DFT results

| Compound | Symmetry | Functional | Result |
|---|---|---|---|
| LuCmN2 | R-3m | r2SCAN meta-GGA | Cm local moment m_Cm 6.46 μ_B; N magnetic moment -0.07 μ_B |
| sodium strontium aluminum arsenide (Na3Sr3AlAs4) | P6_3mc | r²SCAN+rVV10 | conduction-band effective mass parallel to the ab plane 0.25 mₑ; effective electron mass in the c direction 0.29 mₑ |